Calculated properties

La2CoCu (space group P4/mmm)
functional: r2SCAN
net moment: 0.00 μB per atom

monoclinic Cu1 Ni3 Pt2 (space group No. 12)
functional: r2SCAN
net moment: 0.51 μB per atom

cubic Mg3 Ni1 O4 (space group No. 221)
functional: r2SCAN+U+rVV10
net moment: 0.00 μB per atom

monoclinic EuCl2·2H2O (space group No. 15)
functional: r2SCAN+rVV10
net moment: 0.78 μB per atom

cubic Co3 Te4 (space group No. 227)
functional: r2SCAN
net moment: 0.00 μB per atom

monoclinic Ce1 Pa1 Rb2 Se4 (space group No. 10)
functional: r2SCAN+rVV10
net moment: 0.38 μB per atom

monoclinic Br2 Cr1 (space group No. 12)
functional: r2SCAN+rVV10
net moment: 0.00 μB per atom

MnSnI4 (space group C2/m)
functional: r2SCAN+U+rVV10
net moment: 0.00 μB per atom

trigonal Br1 C3 Nb8 P5 S1 Ta1 (space group No. 156)
functional: r2SCAN+D4
net moment: 0.00 μB per atom

cubic S8 Sn1 V4 (space group No. 216)
functional: r2SCAN
net moment: 0.00 μB per atom

Sr2Pd4Zn5 (space group Fmmm)
functional: r2SCAN
net moment: 0.00 μB per atom

Lu2SnO4 (space group P2/c)
functional: r2SCAN+rVV10
net moment: 0.00 μB per atom

orthorhombic C2 Sn1 Zr4 (space group No. 63)
functional: r2SCAN
net moment: 0.00 μB per atom

orthorhombic O5 Os1 Pb2 (space group No. 71)
functional: r2SCAN
net moment: 0.00 μB per atom

rhombohedral Mo2 N4 Ni3 (space group No. 166)
functional: r2SCAN
net moment: 0.00 μB per atom

rhombohedral Ga1 Mn1 Ru2 (space group No. 166), (10-10)-plane biaxial strain: -1.5%
functional: HSE06
net moment: 0.00 μB per atom

orthorhombic La1 O5 Ti2 (space group No. 59)
functional: r2SCAN+U
net moment: 0.00 μB per atom

tetragonal Pd3 Ti1 Zn2 (space group No. 123)
functional: vdW-DF-C09
net moment: 0.01 μB per atom

trigonal Hf1 Te6 V1 W1 (space group No. 156)
functional: rev-vdW-DF2
net moment: 0.14 μB per atom

tetragonal Fe2 Nb1 V3 (space group No. 123)
functional: PBEsol
net moment: 0.19 μB per atom

Co2Ru2Ni3 (space group R3m)
functional: r2SCAN
net moment: 0.83 μB per atom

tetragonal Bi1 Li5 O1 (space group No. 123)
functional: r2SCAN
net moment: 0.00 μB per atom

Ti3CoPd2 (space group P4/mmm)
functional: r2SCAN
net moment: 0.33 μB per atom

β-BiFeO3
functional: r2SCAN+rVV10
net moment: 0.00 μB per atom
lab value: BiFeO3 (perovskite): saturation moment per atom = 0.01 μB (in a saturating field, 5 K, weak ferromagnetism of canted antiferromagnet, epitaxial film, SQUID magnetometry)